First-principles data

We ran r2SCAN+rVV10 on TaTiSe4 (space group P2/m, no. 10) and found that its resistivity–mean free path product along the worst axis is 182 ×10⁻¹⁶ Ω m².